First-principles data

* tetragonal ThNi2Ge2 (I4/mmm): r2SCAN total magnetic moment per atom 0.00 Bohr magnetons per atom
* CuAu-I ordered In0.5Ga0.5As: r2SCAN+rVV10 total magnetic moment per atom 0.00 Bohr magnetons per atom
* NaAlHfSe4 (C2/m): r2SCAN total magnetic moment per atom 0.00 Bohr magnetons per atom
* monoclinic ZrNb3Mn4Si4 (Pm): r2SCAN (remark: the magnetic order is undecided) total magnetic moment per atom 0.00 Bohr magnetons per atom
* orthorhombic V2Mn3Al (Cmmm): r2SCAN total magnetic moment per atom 0.67 Bohr magnetons per atom
* orthorhombic ordered BaGa0.25Al0.75 (Pmm2): r2SCAN total magnetic moment per atom 0.29 Bohr magnetons per atom
* monoclinic SnMoO5 (C2/c): r2SCAN+rVV10 total magnetic moment per atom 0.00 Bohr magnetons per atom
* tetragonal Co2CuIn2 (I4/mmm): PBEsol+SOC total magnetic moment per atom 0.60 Bohr magnetons per atom
* cubic SrMn7O12: r2SCAN+U total magnetic moment per atom 1.35 Bohr magnetons per atom
* tetragonal Mg2MnIr5B2 (P4/mbm): r2SCAN total magnetic moment per atom 0.00 Bohr magnetons per atom
* tetragonal Sr5Cu2O8 (I4/mmm): r2SCAN total magnetic moment per atom 0.00 Bohr magnetons per atom
* monoclinic sodium iron double tungstate (P2/c): r2SCAN+U total magnetic moment per atom 0.00 Bohr magnetons per atom
* RbMnAuTe2 (Cmme): r2SCAN+rVV10 total magnetic moment per atom 0.00 Bohr magnetons per atom
* CaZnWO5 (C2/c): r2SCAN total magnetic moment per atom 0.00 Bohr magnetons per atom
* tetragonal TiPd5Zn4 (P4/mmm): r2SCAN total magnetic moment per atom 0.00 Bohr magnetons per atom
* rhombohedral Y5N (R-3m): r2SCAN total magnetic moment per atom 0.10 Bohr magnetons per atom